According to r²SCAN, Lu<sub>3</sub>LaS<sub>6</sub> [P2<sub>1</sub>/m, No. 11] has an elastic stiffness constant C<sub>44</sub> of 43.5 GPa, an elastic stiffness constant C<sub>55</sub> of 39.3 GPa, an elastic stiffness constant C<sub>66</sub> of 31.3 GPa, an elastic stiffness constant C<sub>15</sub> of 2.0 GPa, an elastic stiffness constant C<sub>25</sub> of -0.5 GPa and an elastic stiffness constant C<sub>35</sub> of -10.6 GPa. According to r²SCAN, ruthenium monoboride [Immm, No. 71] has an elastic stiffness constant C<sub>44</sub> of 151 GPa, an elastic stiffness constant C<sub>55</sub> of 88.3 GPa and an elastic stiffness constant C<sub>66</sub> of 170 GPa. At the r²SCAN level, Hf4MnRu3 [Pmmm] shows an elastic stiffness constant C<sub>44</sub> of 142 GPa, an elastic stiffness constant C<sub>55</sub> of 83.3 GPa and an elastic stiffness constant C<sub>66</sub> of 81.8 GPa. According to r2SCAN+U, MgTiVP<sub>3</sub>O<sub>12</sub> [Cc, No. 9] has an elastic stiffness constant C<sub>44</sub> of 62.5 GPa, an elastic stiffness constant C<sub>55</sub> of 57.0 GPa, an elastic stiffness constant C<sub>66</sub> of 56.2 GPa, an elastic stiffness constant C<sub>15</sub> of -0.4 GPa, an elastic stiffness constant C<sub>25</sub> of 9.8 GPa and an elastic stiffness constant C<sub>35</sub> of 20.2 GPa. According to r2SCAN+rVV10, CdDyCsTe<sub>3</sub> [Cmcm, No. 63] has an elastic stiffness constant C<sub>11</sub> of 51.9 GPa, an elastic stiffness constant C<sub>12</sub> of 13.5 GPa, an elastic stiffness constant C<sub>13</sub> of 10.5 GPa, an elastic stiffness constant C<sub>22</sub> of 27.2 GPa, an elastic stiffness constant C<sub>23</sub> of 9.6 GPa and an elastic stiffness constant C<sub>33</sub> of 65.6 GPa. According to r²SCAN, Co2P [Pm] has an elastic stiffness constant C<sub>44</sub> of 119 GPa, an elastic stiffness constant C<sub>55</sub> of 84.6 GPa, an elastic stiffness constant C<sub>66</sub> of 127 GPa, an elastic stiffness constant C<sub>15</sub> of 9.2 GPa, an elastic stiffness constant C<sub>25</sub> of 4.4 GPa and an elastic stiffness constant C<sub>35</sub> of -8.9 GPa. At the r²SCAN level, CrB-type ZrAl [Cmcm] shows an elastic stiffness constant C<sub>11</sub> of 159 GPa, an elastic stiffness constant C<sub>12</sub> of 67.3 GPa, an elastic stiffness constant C<sub>13</sub> of 95.4 GPa, an elastic stiffness constant C<sub>22</sub> of 240 GPa, an elastic stiffness constant C<sub>23</sub> of 51.0 GPa and an elastic stiffness constant C<sub>33</sub> of 210 GPa. At the r2SCAN+U+rVV10 level, Mn(BF4)2 [C2/m] (remark: elastically unstable) shows an elastic stiffness constant C<sub>44</sub> of 16.7 GPa, an elastic stiffness constant C<sub>55</sub> of 22.5 GPa, an elastic stiffness constant C<sub>66</sub> of 2.4 GPa, an elastic stiffness constant C<sub>15</sub> of -14.6 GPa, an elastic stiffness constant C<sub>25</sub> of -10.3 GPa and an elastic stiffness constant C<sub>35</sub> of -1.6 GPa. At the r2SCAN+U level, barium nickel fluoride [Cmc2<sub>1</sub>, No. 36] shows an elastic stiffness constant C<sub>11</sub> of 151 GPa, an elastic stiffness constant C<sub>12</sub> of 37.8 GPa, an elastic stiffness constant C<sub>13</sub> of 63.9 GPa, an elastic stiffness constant C<sub>22</sub> of 79.1 GPa, an elastic stiffness constant C<sub>23</sub> of 33.6 GPa and an elastic stiffness constant C<sub>33</sub> of 97.4 GPa. At the r²SCAN level, CoMgY<sub>2</sub>C [P4/mmm, No. 123] shows an elastic stiffness constant C<sub>11</sub> of 180 GPa, an elastic stiffness constant C<sub>12</sub> of 16.9 GPa, an elastic stiffness constant C<sub>13</sub> of 37.3 GPa, an elastic stiffness constant C<sub>33</sub> of 238 GPa, an elastic stiffness constant C<sub>44</sub> of 57.0 GPa and an elastic stiffness constant C<sub>66</sub> of 21.9 GPa. At the r²SCAN level, Sr8NiAu2 [C2/m] shows an elastic stiffness constant C<sub>11</sub> of 36.5 GPa, an elastic stiffness constant C<sub>12</sub> of 16.8 GPa, an elastic stiffness constant C<sub>13</sub> of 13.6 GPa, an elastic stiffness constant C<sub>22</sub> of 32.8 GPa, an elastic stiffness constant C<sub>23</sub> of 14.8 GPa and an elastic stiffness constant C<sub>33</sub> of 33.4 GPa. According to r²SCAN, AgMgCa<sub>3</sub> [P2<sub>1</sub>/m, No. 11] has an elastic stiffness constant C<sub>11</sub> of 28.8 GPa, an elastic stiffness constant C<sub>12</sub> of 27.0 GPa, an elastic stiffness constant C<sub>13</sub> of 16.7 GPa, an elastic stiffness constant C<sub>22</sub> of 35.6 GPa, an elastic stiffness constant C<sub>23</sub> of 21.4 GPa and an elastic stiffness constant C<sub>33</sub> of 40.7 GPa.